Calculated properties

Task: estimate the r²SCAN result for RuMnSi₂ (space group Pmma, #51).
Answer: ε2^inter(0.5 eV) 32, ε2^inter(0.75 eV) 27, ε2^inter(1 eV) 21, ε2^inter(1.25 eV) 12, ε2^inter(1.5 eV) 10 and ε2^inter(2 eV) 14

Q: What does HSE give for Si at the Al position in ordered Ga₀.₂₅Al₀.₇₅N (space group Pmn2₁, #31) (Wyckoff position 2a (0, 0.83, 0.5))?
A: The (+1/0) defect level above the top of the valence band is 4.91 eV and the (+1/0) defect level below the bottom of the conduction band is 0.06 eV.